At the PBE level, Ca4Eu2Mg3 (space group I4/mcm) shows a shear modulus of 9 GPa and a Young's modulus of 23 GPa.
According to PBEsol, PtAlGe (space group F-43m) has an energy of formation of -0.66 eV/atom.